* orthorhombic TaCu2 (Fmmm, #69): PBEsol (remark: doubtful: it relaxed to a cell whose proportions differ from the given one's by over 8%) unit-cell volume (Z = 4) 161.8 Å³, volume per atom 13.49 Å³
* cinnabar phase of mercury(II) telluride: PBEsol unit cell volume 163.1 Å³, number of formula units Z 3, volume per atom 27.18 Å³
* monoclinic Ba3In8Al3 (C2/m, #12): r²SCAN unit cell volume 790.4 Å³, number of formula units Z 2, volume per atom 28.23 Å³
* BaSr2InO (P4/mmm): SCAN+rVV10 unit cell volume 146.5 Å³, number of formula units Z 1
* tetragonal Hg3Zn2Be5Te10 (I-42d, #122): r²SCAN conventional cell volume (80 atoms) 2166 Å³
* Ta5W5Mo2 (P4/mmm): r²SCAN unit-cell volume (12 atoms) 198.7 Å³
* CaZrSb (P4/nmm): HSE06 unit cell volume 159.9 Å³, number of formula units Z 2, volume per atom 26.65 Å³
* rhombohedral Cd3In2O6 (R3m, #160): PBEsol volume of the conventional unit cell (hexagonal axes) 491.0 Å³, number of atoms in the cell 33
* rhombohedral CsLuS2 (R-3m, #166): PBE volume of the unit cell (hexagonal axes) 339.5 Å³, number of atoms in the cell 12
* rhombohedral Mg2Zn3Al (R-3m, #166): r²SCAN unit cell volume (hexagonal axes) 300.0 Å³, number of atoms in the cell 18
* cubic MgLu2Ag (Fm-3m, #225): PET-OMat-S (machine-learned potential) unit cell volume 384.1 Å³, number of atoms in the cell 16
* WSe3 (P4/mbm): PBEsol volume of the unit cell 564.2 Å³, number of atoms in the cell 16
* rhombohedral TlAgTe (R-3m, #166): r2SCAN+rVV10 volume of the unit cell (hexagonal axes) 529.6 Å³, number of atoms in the cell 18, volume per atom 29.42 Å³
* rhombohedral ZnB12C2 (R-3m, #166): PET-OMAD-S (machine-learned potential) unit-cell volume (hexagonal axes, Z = 3) 346.8 Å³
* cerussite (PbCO3) (Pnma): r²SCAN unit cell volume (20 atoms) 269.6 Å³
* tetragonal Na4UO5 (I4/m, #87): r²SCAN cell volume (Z = 2) 259.8 Å³
* rhombohedral Sr3Ga2O6 (R-3c, #167): HSE06 cell volume V (hexagonal axes, Z = 18) 3202 Å³
* monoclinic Na2CoGeO4 (Pc, #7): r²SCAN conventional cell volume 212.5 Å³, number of formula units Z 2
* monoclinic Ge4S7Te (Pm, #6): vdW-DF3-opt1 unit-cell volume 249.1 Å³, number of atoms in the cell 12
* orthorhombic BeSnPAs (I2_12_12_1, #24): LDA cell volume (16 atoms) 322.8 Å³
* Ruddlesden–Popper Sr3Rh2O7: r²SCAN volume of the conventional unit cell (48 atoms) 627.4 Å³
* KLaHf2O6 (Amm2): PBE volume of the conventional unit cell (Z = 2) 282.0 Å³
* cubic Cs2InCrCl6 (Fm-3m, #225): r2SCAN+U cell volume 1207 Å³, number of formula units Z 4
* trigonal sodium yttrium tetrafluoride (NaYF4) (P3, #143): r2SCAN0 unit cell volume (Z = 3) 213.3 Å³, volume per atom 11.85 Å³